Computed values

Within r²SCAN, fluorite-type AuAl2 is found to have a lattice vibrational entropy at 50 K of 9.0 J/(mol K), a lattice vibrational entropy at 100 K of 27.6 J/(mol K), a lattice vibrational entropy at 200 K of 63.3 J/(mol K), a lattice vibrational entropy at 298 K of 89.1 J/(mol K), a lattice vibrational entropy at 600 K of 138.9 J/(mol K) and a lattice vibrational entropy at 1000 K of 176.7 J/(mol K).
CsV3O6(SeO3)2 [P6_3, hexagonal] was studied in r²SCAN, where its lattice vibrational entropy at 50 K equals 38 J/(mol K), its lattice vibrational entropy at 100 K equals 104 J/(mol K), its lattice vibrational entropy at 200 K equals 243 J/(mol K), its lattice vibrational entropy at 298 K equals 360 J/(mol K), its lattice vibrational entropy at 600 K equals 621 J/(mol K) and its lattice vibrational entropy at 1000 K equals 837 J/(mol K).
SrYCuTe2Se [Cmcm, orthorhombic] was studied in r²SCAN+rVV10, where its lattice vibrational entropy at 50 K equals 37.8 J/(mol K), its lattice vibrational entropy at 100 K equals 104.4 J/(mol K), its lattice vibrational entropy at 200 K equals 195.6 J/(mol K), its lattice vibrational entropy at 298 K equals 252.6 J/(mol K), its lattice vibrational entropy at 600 K equals 355.8 J/(mol K) and its lattice vibrational entropy at 1000 K equals 432.0 J/(mol K).
layered perovskite Sr2IrO4 was studied in r²SCAN, where its lattice vibrational entropy at 50 K equals 16.8 J/(mol K), its lattice vibrational entropy at 100 K equals 53.9 J/(mol K), its lattice vibrational entropy at 200 K equals 124.6 J/(mol K), its lattice vibrational entropy at 298 K equals 178.5 J/(mol K), its lattice vibrational entropy at 600 K equals 289.1 J/(mol K) and its lattice vibrational entropy at 1000 K equals 375.2 J/(mol K).